Ba4RhGa3 [Pmm2]
functional: DFT (r2SCAN)
ε″ (interband, 3 eV): 7.7
ε″ (interband, 5 eV): 4.2

cubic Ge2 O3 Rb2 [I2₁3, #199]
functional: DFT (r2SCAN)
theoretical smallest direct gap: 2.07 eV

rhombohedral Hg7 Se5 Te2 [R3m, #160], (0001) in-plane biaxial strain of -0.75%
functional: DFT (r2SCAN)
volume per atom: 31.1 Å³ per atom

monoclinic Ni2 Y5 [C2/c, #15]
functional: DFT-PBEsol
ρ: 5.46 g/cm^3
decomposition energy ΔE_d (compound minus competing phases): 5 meV/atom
N(E_F): 1.24 per eV per atom

Y2Rh [Pnma]
functional: DFT (r2SCAN)
product of resistivity and electron mean free path along the least favourable axis: 36.3 ×10⁻¹⁶ Ω m²

Hf2RhZn [P4/mmm]
functional: DFT (r2SCAN)
R at λ = 450 nm: 44 %
R at λ = 550 nm: 53 %
R at λ = 633 nm: 53 %
R at λ = 650 nm: 53 %

Si-I, Au-Si pair (Au_Si–Siᵢ)
functional: DFT (r2SCAN)
remark: Au_Si–Si_i(0) has rearranged away from the named sites
metastable (0/-1) level relative to the valence band maximum: 0.71 eV

trigonal Cu2 Ge2 Te3 [P3₁, #144]
functional: r2SCAN+rVV10
formation enthalpy: -0.07 eV atom⁻¹

monoclinic Ag2 Cd1 S2 Se2 Sn1 [C2, #5]
functional: hybrid DFT (HSE06)
theoretical smallest direct gap: 1.02 eV
theoretical SOC-corrected band gap: 0.99 eV
theoretical spin-orbit-corrected direct band-gap energy: 0.99 eV

Ca3Sb2 [P-3m1], at 300 K
functional: r2SCAN+rVV10
frequency at 50% cumulative lattice thermal conductivity: 35 cm-1
frequency at 90% cumulative lattice thermal conductivity: 87 cm-1

Cd3MgS3Se [P4/mmm]
functional: DFT (r2SCAN)
ρ: 5.442 g/cm^3
nearest-neighbor distance averaged over all atoms: 2.733 angstrom
lattice parameter a: 5.474 angstrom
c: 5.465 angstrom
average distance from the Mg site to its 6 nearest neighbors: 2.736 angstrom

tetragonal Rh2 Sn1 U2 [P4/mbm, #127]
functional: DFT-PBEsol
volume per atom: 19.8 Å³ per atom